{"compound": "fluorite EuF2", "system": "temperature: 300, mass of: F, mass: 79.9", "method": "Boltzmann equation in r²SCAN, with F's mass set to 79.9", "remark": "without scattering by electrons or spins", "r2SCAN lattice thermal conductivity κ_lat in the b direction at 300 K from the Boltzmann transport equation with one element's mass altered [W/mK]": 4.70, "κph ∥ c (300 K, phonon BTE, DFT-r2SCAN, modified mass for one element) [W/mK]": 4.70}